With HSE06, we obtain for tetragonal CdPu3 in P4mm, tetragonal a density of states within about 0.4 eV of the Fermi energy of 0.737 states/eV per atom and a largest atomic spin magnetic moment of 4.441 μB.